According to a learned potential, Co2 Fe3 (I4/mmm) has a lowest energy to swap two atoms with a machine-learned force field (MLFF-optimized cells, not reoptimized by DFT) of 0.18 eV and a machine-learned potential energy difference, lowest competing ordering minus the given structure, in cells relaxed by that potential and not by DFT (smallest cells, or any size if clearly below that structure) of -4 meV per atom.